First-principles data

## hexagonal lithium phosphide (P6_3/mmc), hole-type charge carriers
HSE06 + spin-orbit coupling results
(S²σ/τ)_max at room temperature: 10 ×10¹⁰ W/(m K² s)
(S²σ/τ)_max at T = 600 K: 28 ×10¹⁰ W/(m K² s)
(S²σ/τ)_max at T = 900 K: 51 ×10¹⁰ W/(m K² s)

## Cs3N4H12F3 (I-43d), hole-type charge carriers
HSE06 + spin-orbit coupling results
remark: The holes are so heavy that they may hop rather than move in bands, which the calculation assumes
(S²σ/τ)_max at room temperature: 7.6 ×10¹⁰ W/(m K² s)
(S²σ/τ)_max at T = 600 K: 7.9 ×10¹⁰ W/(m K² s)
(S²σ/τ)_max at T = 900 K: 6.7 ×10¹⁰ W/(m K² s)

## copper zinc silicon selenide (Pmn2_1), electrons in the conduction band
HSE06 + spin-orbit coupling results
(PF/τ)_max (300 K, abs(S) ≥ 100 μV/K): 1.6 ×10¹⁰ W/(m K² s)
(PF/τ)_max (600 K, abs(S) ≥ 100 μV/K): 4.5 ×10¹⁰ W/(m K² s)

## MgAg2GeSe4 (I-4), electrons in the conduction band
HSE06 + spin-orbit coupling results
(S²σ/τ)_max at room temperature: 1.5 ×10¹⁰ W/(m K² s)
(S²σ/τ)_max at T = 600 K: 6.5 ×10¹⁰ W/(m K² s)
(S²σ/τ)_max at T = 900 K: 15 ×10¹⁰ W/(m K² s)

## CuAu-ordered copper indium telluride, hole-type charge carriers
r²SCAN + spin-orbit coupling results
remark: The undoped crystal's own electrons and holes change the coefficient by 10 μV/K or more up to 10¹⁸ per cm³ at 300 K, up to 10¹⁹ at 600 K and up to 10²⁰ at 900 K, and the second set's often at heavier doping and lower temperature too. Those values, of which some even have their sign reversed, hang on the gap, and on giving electrons and holes the same relaxation time. r2SCAN usually makes a gap too narrow. HSE06 gives these bands a gap of 0.63 eV
(PF/τ)_max (600 K, abs(S) ≥ 100 μV/K): 16 ×10¹⁰ W/(m K² s)

## SrNb2V2O11 (Cm), electrons
HSE06 + spin-orbit coupling results
(PF/τ)_max (300 K, abs(S) ≥ 100 μV/K): 7.4 ×10¹⁰ W/(m K² s)

## sodium hydrogen difluoride (R-3m), hole-type charge carriers
r²SCAN + spin-orbit coupling results
remark: The holes are so heavy that they may hop rather than move in bands, which the calculation assumes
(S²σ/τ)_max at room temperature: 31 ×10¹⁰ W/(m K² s)
(S²σ/τ)_max at T = 600 K: 41 ×10¹⁰ W/(m K² s)
(S²σ/τ)_max at T = 900 K: 40 ×10¹⁰ W/(m K² s)

## Ca2BaO3 (P-3m1), hole-type charge carriers
r²SCAN + spin-orbit coupling results
(S²σ/τ)_max at room temperature: 21 ×10¹⁰ W/(m K² s)
(S²σ/τ)_max at T = 600 K: 47 ×10¹⁰ W/(m K² s)
(S²σ/τ)_max at T = 900 K: 53 ×10¹⁰ W/(m K² s)

## Sr2C3 (Fdd2), electrons
r²SCAN + spin-orbit coupling results
remark: The undoped crystal's own electrons and holes change the coefficient by 10 μV/K or more up to 10¹⁸ per cm³ at 900 K, and the second set's often at heavier doping and lower temperature too. Those values hang on the gap, and on giving electrons and holes the same relaxation time. r2SCAN usually makes a gap too narrow. HSE06 gives these bands a gap of 1.70 eV
(S²σ/τ)_max at room temperature: 17 ×10¹⁰ W/(m K² s)
(S²σ/τ)_max at T = 600 K: 33 ×10¹⁰ W/(m K² s)
(S²σ/τ)_max at T = 900 K: 48 ×10¹⁰ W/(m K² s)

## AgHg2BS4 (Pmn21), electrons
HSE06 + spin-orbit coupling results
(S²σ/τ)_max at room temperature: 1.6 ×10¹⁰ W/(m K² s)
(S²σ/τ)_max at T = 600 K: 4.5 ×10¹⁰ W/(m K² s)
(S²σ/τ)_max at T = 900 K: 8.0 ×10¹⁰ W/(m K² s)

## In2Sr2O5 (C2/m), electrons in the conduction band
HSE06 + spin-orbit coupling results
(S²σ/τ)_max at room temperature: 2.2 ×10¹⁰ W/(m K² s)
(S²σ/τ)_max at T = 600 K: 6.2 ×10¹⁰ W/(m K² s)
(S²σ/τ)_max at T = 900 K: 11 ×10¹⁰ W/(m K² s)

## CaZr4(PO4)6 (R-3), electrons
r²SCAN + spin-orbit coupling results
remark: The electrons are so heavy that they may hop rather than move in bands, which the calculation assumes
(S²σ/τ)_max at room temperature: 4.3 ×10¹⁰ W/(m K² s)
(S²σ/τ)_max at T = 600 K: 3.8 ×10¹⁰ W/(m K² s)
(S²σ/τ)_max at T = 900 K: 3.8 ×10¹⁰ W/(m K² s)

## AlAgGeSe4 (I-4), electrons in the conduction band
r²SCAN + spin-orbit coupling results
(PF/τ)_max (300 K, abs(S) ≥ 100 μV/K): 4.7 ×10¹⁰ W/(m K² s)
(PF/τ)_max (600 K, abs(S) ≥ 100 μV/K): 21 ×10¹⁰ W/(m K² s)

## SnY2Te4 (C2/m), hole-type charge carriers
r²SCAN + spin-orbit coupling results
remark: The undoped crystal's own electrons and holes change the coefficient by 10 μV/K or more up to 10¹⁸ per cm³ at 600 K and up to 10¹⁹ at 900 K, and the second set's often at heavier doping and lower temperature too. Those values, of which some even have their sign reversed, hang on the gap, and on giving electrons and holes the same relaxation time. r2SCAN usually makes a gap too narrow. HSE06 gives these bands a gap of 0.77 eV
(PF/τ)_max (300 K, abs(S) ≥ 100 μV/K): 4.0 ×10¹⁰ W/(m K² s)

## lapieite (NiCuSbS3), electrons in the conduction band
r²SCAN + spin-orbit coupling results
remark: The undoped crystal's own electrons and holes change the coefficient by 10 μV/K or more up to 10¹⁹ per cm³ at 600 K and up to 10²⁰ at 900 K, and the second set's often at heavier doping and lower temperature too. Those values, of which some even have their sign reversed, hang on the gap, and on giving electrons and holes the same relaxation time. r2SCAN usually makes a gap too narrow
(S²σ/τ)_max at room temperature: 16 ×10¹⁰ W/(m K² s)
(S²σ/τ)_max at T = 600 K: 27 ×10¹⁰ W/(m K² s)
(S²σ/τ)_max at T = 900 K: 30 ×10¹⁰ W/(m K² s)

## Ba2LiSi3 (Fddd), hole-type charge carriers
r²SCAN + spin-orbit coupling results
remark: The undoped crystal's own electrons and holes change the coefficient by 10 μV/K or more up to 10¹⁹ per cm³ at 300 K, up to 10²⁰ at 600 K and up to 10²¹ at 900 K, and the second set's often at heavier doping and lower temperature too. Those values, of which some even have their sign reversed, hang on the gap, and on giving electrons and holes the same relaxation time. r2SCAN usually makes a gap too narrow. HSE06 gives these bands a gap of 0.34 eV
(S²σ/τ)_max at T = 600 K: 13 ×10¹⁰ W/(m K² s)
(S²σ/τ)_max at T = 900 K: 12 ×10¹⁰ W/(m K² s)